Hf2Ti2NbC5 in Imm2, orthorhombic | PBEsol | unit cell volume 221.8 Å³ | number of formula units Z 2 | volume per atom 11.09 Å³
SrIrO3 in Cmcm, orthorhombic | SevenNet-l3i5 (machine-learned potential) | unit cell volume (20 atoms) 253.3 Å³ | volume per atom 12.67 Å³
Sc4FePd3Sb4 in P-43m, cubic | r2SCAN+rVV10 | unit cell volume (12 atoms) 248.9 Å³
BaPbHfZrO6 in Cm | PBEsol | unit cell volume (Z = 2) 288.1 Å³
Ca2BCF3 in P4/mbm, tetragonal | r2SCAN+rVV10 | unit cell volume 685.4 Å³ | number of formula units Z 8
LiYMgBr6 in P312, trigonal | r2SCAN+rVV10 | unit cell volume 253.1 Å³ | number of formula units Z 1
In2Te in Fmm2, orthorhombic | r2SCAN (remark: doubtful) | unit cell volume 393.6 Å³ | number of atoms in the cell 12 | volume per atom 32.80 Å³
CoFeBi2O8 in Cmmm, orthorhombic | PBEsol | unit cell volume 279.7 Å³ | number of formula units Z 2